When BIn$_2$P$_3$ (I$\bar{4}$m2) is calculated with PET-OMat-S (machine-learned potential), the volume of the conventional unit cell (Z = 2) is 248.2 Å³ and the volume per atom is 20.69 Å³.
When SScTeY (R3m) is calculated with DFT-r2SCAN, the unit cell volume (hexagonal axes, Z = 3) is 277.2 Å³.
We ran r²SCAN+rVV10 on CrMnO$_3$ (Cc) and found that its cell volume is 195.4 Å³ and its number of atoms in the cell is 20.
When Co$_3$V$_5$Y (Pmm2) is calculated with DFT-r2SCAN, the unit cell volume is 1020 Å³ and the number of atoms in the cell is 72.
We ran DFT-r2SCAN on Nb$_3$V (P4/mmm) and found that its volume of the unit cell is 67.65 Å³, its number of formula units Z is 1 and its volume per atom is 16.91 Å³.
When FeO (P-1) is calculated with r²SCAN+U, the cell volume V is 625.8 Å³ and the number of atoms in the cell is 60.
We ran SCAN+rVV10 on Na$_6$OTe$_2$ (P$\bar{3}$m1) and found that its conventional cell volume (Z = 1) is 204.7 Å³.
When H$_2$LiNa (P4/mmm) is calculated with PET-OMAD-S+D3(BJ) (machine-learned potential), the volume of the unit cell is 40.88 Å³, the number of atoms in the cell is 4 and the volume per atom is 10.22 Å³.
When δ-Al$_3$Pd$_2$ is calculated with HISS, the volume of the unit cell is 78.98 Å³, the number of formula units Z is 1 and the volume per atom is 15.80 Å³.
We ran DFT-r2SCAN on O$_{20}$Pa$_9$Sr (P$\bar{1}$) and found that its unit cell volume (30 atoms) is 411.9 Å³ and its volume per atom is 13.73 Å³.
When Al$_2$Ga$_2$SeTe$_5$ (Cm) is calculated with MACE-MPA-0+D3(BJ) (machine-learned potential), the unit cell volume (20 atoms) is 548.2 Å³ and the volume per atom is 27.41 Å³.
We ran DFT (LDA) on vanadium ditelluride (R3m) and found that its volume of the unit cell (hexagonal axes, Z = 3) is 207.8 Å³.
We ran r²SCAN+rVV10 on Cd$_7$Hg$_8$S$_8$Te$_8$W (P1) and found that its unit-cell volume (Z = 1) is 952.3 Å³.
We ran DFT-r2SCAN on Mn$_3$Te$_6$Tl$_2$ (C2/m) and found that its unit-cell volume is 667.9 Å³, its number of atoms in the cell is 22 and its volume per atom is 30.36 Å³.
We ran DFT-r2SCAN on FeGe$_2$NiSc (I$\bar{4}$m2) and found that its conventional cell volume is 152.8 Å³ and its number of formula units Z is 2.
When BaGaGeH (P3m1) is calculated with DFT-r2SCAN, the volume of the conventional unit cell is 85.08 Å³ and the number of atoms in the cell is 4.
We ran DFT (LDA) on B$_4$Co$_3$Fe (Pmm2) and found that its volume of the unit cell (8 atoms) is 59.49 Å³.
When Cl$_6$INb$_3$Se (P3m1) is calculated with r²SCAN+rVV10, the unit cell volume is 266.8 Å³ and the number of atoms in the cell is 11.
We ran rev-vdW-DF2 on α-platinum dioxide (P$\bar{3}$m1) and found that its volume of the conventional unit cell is 35.37 Å³, its number of formula units Z is 1 and its volume per atom is 11.79 Å³.
We ran MACE-MPA-0 (machine-learned potential) on Ba3Au4Cu2 (C2/m) and found that its unit cell volume is 508.7 Å³, its number of atoms in the cell is 18 and its volume per atom is 28.26 Å³.
When Sn6SSe5 (P2/m) is calculated with DFT-PBE, the unit-cell volume is 328.4 Å³ and the number of formula units Z is 1.
We ran DFT-r2SCAN on sulvanite-type copper tantalum sulfide and found that its unit cell volume (Z = 1) is 165.8 Å³.
We ran PET-MAD-S 1.6 (machine-learned potential) on C$_3$MgN$_6$Zn$_2$ (C2/m) and found that its unit cell volume is 255.8 Å³ and its number of formula units Z is 2.
We ran DFT-PBE on Hf5SiN8 (I-4) and found that its unit cell volume is 367.7 Å³ and its number of atoms in the cell is 28.